r2SCAN+rVV10 predicts that K₃Y₂US₆ (C2/m) has an average electron effective mass of 0.48 m0.
r2SCAN predicts that LaTaB<sub>4</sub> (P6/mmm) has a Bader partial charge averaged over La sites of 1.04 e, a Bader partial charge averaged over Ta sites of 1.66 e and a Bader partial charge averaged over B sites of -0.67 e.
r2SCAN+rVV10 gives SrAl<sub>2</sub>Te<sub>4</sub> (P4/nbm) (at 600 K) a third-order anharmonic force in classically sampled thermal configurations as a percent of the harmonic force of 26, a 4ph percentage of the scattering rate of heat-carrying modes of 19 and a percentage of κ<sub>lat</sub> carried by phonon coherences of 11.
r2SCAN gives a self-trapped hole polaron in ZnPt<sub>3</sub>O<sub>6</sub> (Cmmm) (remark: no self-trapped carrier was found) a self-trapping energy of 0.00 eV.
rSCAN gives BaAuAs (P-6m2) a V/N of 27.9 Å³/atom.
r2SCAN gives FePd<sub>5</sub> (Cmmm) a vib. free energy (50 K) of 27 meV per atom, a vib. free energy (100 K) of 23 meV per atom, a vib. free energy (200 K) of 3 meV per atom, a vib. free energy (298 K) of -29 meV per atom, a vib. free energy (600 K) of -169 meV per atom and a vib. free energy (1000 K) of -415 meV per atom.
HSE06 gives KRaLaWO6 (F-43m) a computed VBM–CBM gap of 3.92 eV.
SevenNet-l3i5 (machine-learned potential) predicts that ZrFe2Si2 (I4/mmm) has a minimum optical phonon frequency ω<sub>min</sub> at the Γ point (imaginary modes negative) of 133.0 1/cm.
PBEsol predicts that TaMoW<sub>8</sub> (P-1) has a minimum optical phonon frequency ω<sub>min</sub> at the Γ point (imaginary modes negative) of 131.7 1/cm.
r2SCAN+rVV10 gives CsSrVS<sub>4</sub> (P2<sub>1</sub>/m) a cesium 5p occupation number per atom of 6.0, a Cs 5p-band center vs. VBM (occupied states) of -7.34 eV, a vanadium 3d occupation number per atom of 3.8, a V 3d-band center vs. VBM (occupied states) of -2.34 eV, a sulfur 3p occupation number per atom of 4.8 and a S 3p-band center vs. VBM (occupied states) of -1.81 eV.
r2SCAN predicts that RbKNa<sub>2</sub>SeS (Imm2) has a V/N of 28.5 Å³/atom.
r2SCAN predicts that LaTiIr (P4/nmm) has an elastic tensor component C<sub>11</sub> of 145 GPa, an elastic tensor component C<sub>12</sub> of 84.5 GPa, an elastic tensor component C<sub>13</sub> of 85.3 GPa, an elastic tensor component C<sub>33</sub> of 122 GPa, an elastic tensor component C<sub>44</sub> of 9.3 GPa and an elastic tensor component C<sub>66</sub> of 28.3 GPa.